First-principles data

| Formula | Space group | Method | Mean bond length at the K site for 7-fold coordination [angstrom] | Mean bond length at the Rb site for 7-fold coordination [angstrom] |
|---|---|---|---|---|
| CsRbK2Au2Bi2 | Pm | r2SCAN meta-GGA | 3.752 | 3.745 |